Computed values

Crystal, Symmetry, Method, Conduction-band effective mass along b [mₑ], Electron effective mass m_e* along the c direction [mₑ], Effective electron mass in the a direction [mₑ]
Ca₄GaSb, Pnma, r²SCAN, 0.13, 0.54, 0.70